Calculations on the (112) surface of Hf3TiO8 (I-42m) (ending in O over O and 2 O, from the bulk band edges) with DFT (r2SCAN) yield a surface ionization potential (IP) of 7.6 eV.
With hybrid DFT (HSE06), we obtain for a Cs3BiO3(1 0 0) slab (P213, No. 198) (O termination above Cs, BiO and Cs2O, from the bulk band edges) a surface ionization potential (IP) of 5.0 eV.
Calculations on a CuAlTeSe(1 1 0) slab (Cc, No. 9) (Se termination above Al, Se and Al, from the bulk band edges) with DFT (r2SCAN) yield a surface ionization potential (IP) of 5.2 eV.
With hybrid DFT (HSE06), we obtain for a Be2Si2As3P(1 1 -1) slab (C2, No. 5) (BeSiAsP termination above SiAs, from the bulk band edges) a surface ionization potential (IP) of 5.7 eV.
With r2SCAN+rVV10, we obtain for a Zn4TeSe3(1 0 2) slab (I-42m, No. 121) a surface ionization potential (IP) of 5.8 eV.
With hybrid DFT (HSE06), we obtain for the (001) surface of Tl4Nb2S11 (P-1) (ending in S over Tl, from the bulk band edges) a surface ionization potential (IP) of 5.3 eV.
With DFT (r2SCAN), we obtain for a CuAlGeS4(0 0 1) slab (I-4, No. 82) (half a plane of Ge termination above 2 S, from the bulk band edges) a surface ionization potential (IP) of 5.7 eV.
With DFT (r2SCAN), we obtain for the (100) surface of Gd2NCl3 (Pbcn) (ending in Cl over Gd, from the bulk band edges) a surface ionization potential (IP) of 7.0 eV.
With hybrid DFT (HSE06), we obtain for a Sr2Mn2SnO8(1 0 0) slab (C2/m, No. 12) (Sr termination above 4 O, from the bulk band edges) a surface ionization potential (IP) of 3.5 eV.
Calculations on a CdAlAsSe(0 1 0) slab (Pca21, No. 29) with DFT (r2SCAN) yield a surface ionization potential (IP) of 5.5 eV.
With DFT (r2SCAN), we obtain for the (210) surface of cubic CaTiO3 (Pm-3m) (ending in TiO2 over CaO, from the bulk band edges) a surface ionization potential (IP) of 6.0 eV.
Calculations on the (100) surface of SrS2 (I4/mcm) (ending in S over Sr, from the bulk band edges) with DFT (r2SCAN) yield a surface ionization potential (IP) of 4.5 eV.
Calculations on a Mg2ZrO4(1 0 0) slab (C2/m, No. 12) (O termination above Mg, from the bulk band edges) with DFT (r2SCAN) yield a surface ionization potential (IP) of 6.5 eV.
Calculations on a sheet of PtSe2 with DFT (LDA) yield an ionization potential (IP) of 6.1 eV.
With DFT (r2SCAN), we obtain for a GAG garnet(1 1 0) slab (half a plane of Al termination above O, from the bulk band edges) a surface ionization potential (IP) of 7.2 eV.
With PBEsol+D3(BJ), we obtain for an Al2PAs(1 0 0) slab (Pmn21, No. 31) (7.9 Å film) a surface ionization potential (IP) of 5.6 eV.
Calculations on the (100) surface of PdSeO3 (P21/m) (ending in Se over 3 O, from the bulk band edges) with hybrid DFT (HSE06) yield a surface ionization potential (IP) of 5.6 eV.
With DFT (r2SCAN), we obtain for a scandium(III) fluoride(10-10) slab (P6/mmm, No. 191) (half a plane of ScF termination above 2 F, from the bulk band edges) a surface ionization potential (IP) of 10.8 eV.
With DFT (r2SCAN), we obtain for the (01-1) surface of KNaCuSi4O10 (P-1) (ending in half a plane of O over Si, O, half a plane of O and O, from the bulk band edges) a surface ionization potential (IP) of 6.0 eV.
Calculations on the (010) surface of InGa2P3 (Cc) with DFT (r2SCAN) yield a surface ionization potential (IP) of 5.4 eV.
With r2SCAN+rVV10, we obtain for a MgCd3Te4(0 1 0) slab (Amm2, No. 38) (Cd2Te2 termination above MgCdTe2, from the bulk band edges) a surface ionization potential (IP) of 5.7 eV.
Calculations on a cesium tetrabromomanganate(0 0 1) slab (Pnma, No. 62) (Cs termination above 2 Br, from the bulk band edges) with r2SCAN+U+rVV10 yield a surface ionization potential (IP) of 5.8 eV.
With r2SCAN+rVV10, we obtain for the (100) surface of C2H3KS3 (P21/c) (ending in H over 2 H, C and 2 S, from the bulk band edges) a surface ionization potential (IP) of 4.9 eV.
Calculations on a SrNi(CN)4·5H2O(1 1 -2) slab (C2/m, No. 12) (SrN2H2 termination above C2N2H3O2, from the bulk band edges) with r2SCAN+rVV10 yield a surface ionization potential (IP) of 6.2 eV.